Simulation summary

Rb₂AuBi (space group Cmcm, no. 63) was studied in DFT (LDA), where its unit-cell volume equals 559.5 Å³ and its number of formula units Z equals 4.